Simulation summary

Ca$_{5}$ZnO$_{6}$ (C2/m, no. 12) / DFT (r2SCAN) / V/N: 13 Å^3/atom
hexagonal C(0001) on trigonal SrGeTeO$_{6}$(11$\bar{2}$2) / r2SCAN+rVV10 / smallest cross-interface atomic separation: 2.91 Å / interface dipole (ID): -0.17 eV
Hf$_{2}$Co$_{2}$Cu (P4/mbm, no. 127) / DFT (r2SCAN) / D(E) averaged from about 0.2 eV below to about 0.2 eV above E$_{F}$: 0.932 states/eV per atom
orthorhombic Ca$_{2}$Si, point defect $\mathrm{H_{i}}$, at the defect's most favorable μ limit / r2SCAN with HSE06 band edges / formation energy (charge +1, Fermi level at VBM): 0.61 eV / formation energy (charge -1, Fermi level at VBM): 1.19 eV
Sr$_{2}$Ag$_{2}$Ga (C2/c, no. 15), (100) surface, 20.0-Å-thick slab / DFT-PBEsol / D(E) averaged from about 0.2 eV below to about 0.2 eV above E$_{F}$: 0.608 states/eV per atom
VNiRhIr (Pmmm, no. 47) / r2SCAN+SOC / orbital moment μ$_{L}$ of V for spins parallel to the a axis: -0.004 μ_B
antifluorite K2PtCl6 (Fm-3m) / r2SCAN+rVV10 and r2SCAN / position of the strongest infrared absorption band: 337 cm-1 / intensity of the strongest IR band: 333 km/mol / total infrared intensity: 601 km/mol / highest infrared-active longitudinal optical mode frequency: 349 cm-1
Mo$_{2}$GaSi (P6$_{3}$/mmc, no. 194) / DFT (r2SCAN) / crystal density: 7.468 g cm⁻³ / mean nearest-neighbour distance: 2.468 Å / a-axis length: 3.513 Å / unit-cell edge length c: 12.06 Å / average nearest-neighbor distance at the 6-coordinate Mo site: 2.533 Å